[r²SCAN+rVV10 with HSE06 band edges] Rb2SrThS4 [P2/m], point defect Ba_Rb, 1e site (0.5, 0.5, 0) (remark: further charges may be stable): number of unpaired spins in charge state +1 = 0.00, number of unpaired spins in charge state 0 = 1
[r2SCAN meta-GGA] ScAg8Zn2 [C2/m]: E_form = -0.08 eV per atom